Hf2N6TiZr3 (Cm) was studied in PBEsol, where its volume of the conventional unit cell (24 atoms) equals 270.8 Å³.
O9Re2Sr3 (R-3m) was studied in r2SCAN, where its volume of the conventional unit cell (hexagonal axes) equals 530.0 Å³ and its number of formula units Z equals 3.
Within r²SCAN+rVV10, Te6Ti5 (P-3m1) is found to have a volume of the conventional unit cell (Z = 3) of 785.1 Å³.
Ba2Ca6La3Sr (I4mm) was studied in r²SCAN+SOC, where its volume of the conventional unit cell equals 1105 Å³ and its number of atoms in the cell equals 24.
Si3Sn (C2/m) was studied in r2SCAN, where its volume of the conventional unit cell (16 atoms) equals 374.9 Å³.
Cl2HPu (R3m) was studied in r²SCAN+rVV10, where its volume of the conventional unit cell (hexagonal axes, Z = 3) equals 250.9 Å³.
BiK (P21/c) was studied in r²SCAN+rVV10, where its volume of the conventional unit cell equals 640.5 Å³, its number of formula units Z equals 8 and its volume per atom equals 40.03 Å³.
Within rev-vdW-DF2, ClF·HF (P21/m) is found to have a volume of the conventional unit cell (8 atoms) of 122.2 Å³.
Within PBEsol0, RbCaSbI6 (P312) is found to have a volume of the conventional unit cell (9 atoms) of 424.4 Å³.
Ag2CaSn2Y (P-3m1) was studied in PBEsol, where its volume of the conventional unit cell (6 atoms) equals 141.6 Å³ and its volume per atom equals 23.60 Å³.
NiTa4 (I4/m) was studied in r2SCAN, where its volume of the conventional unit cell (Z = 2) equals 166.7 Å³ and its volume per atom equals 16.67 Å³.
BaBi2LaSb2 (Cm) was studied in PET-OMAD-S (machine-learned potential), where its volume of the conventional unit cell equals 405.8 Å³, its number of atoms in the cell equals 12 and its volume per atom equals 33.82 Å³.
AuSn3Sr (P4/nmm) was studied in r2SCAN, where its volume of the conventional unit cell equals 281.5 Å³, its number of formula units Z equals 2 and its volume per atom equals 28.15 Å³.
L12 ZrPt3 (Pm-3m) was studied in r²SCAN+rVV10, where its volume of the conventional unit cell (4 atoms) equals 64.73 Å³.
Within SevenNet-0 (machine-learned potential), AgAlSSe (P3m1) is found to have a volume of the conventional unit cell of 243.3 Å³ and a number of atoms in the cell of 12.
Within r2SCAN, calcium ferrite-type NaO4V2 is found to have a volume of the conventional unit cell of 279.2 Å³ and a number of formula units Z of 4.
Within r2SCAN, HgTe2Zn (R3m) is found to have a volume of the conventional unit cell (hexagonal axes) of 382.9 Å³ and a number of formula units Z of 3.
Within HSE06, orthorhombic perovskite NaO3Sb is found to have a volume of the conventional unit cell (Z = 4) of 225.2 Å³.
Within r2SCAN, W7GeSi4 (P4/nmm) is found to have a volume of the conventional unit cell of 349.4 Å³, a number of formula units Z of 2 and a volume per atom of 14.56 Å³.
Within WC, OPb2S (R-3m) is found to have a volume of the conventional unit cell (hexagonal axes) of 255.9 Å³ and a number of formula units Z of 3.
NaY3F10 (Fm-3m) was studied in r2SCAN, where its volume of the conventional unit cell equals 1514 Å³, its number of atoms in the cell equals 112 and its volume per atom equals 13.52 Å³.
As2Ga4PSb (P-4m2) was studied in LDA, where its volume of the conventional unit cell (8 atoms) equals 182.9 Å³ and its volume per atom equals 22.86 Å³.
Within PBEsol, CaIr2Zn4 (I4/mmm) is found to have a volume of the conventional unit cell of 215.4 Å³ and a number of formula units Z of 2.
BaBiY (I4/mmm) was studied in PET-MAD-S 1.6 (machine-learned potential), where its volume of the conventional unit cell equals 445.7 Å³ and its number of formula units Z equals 4.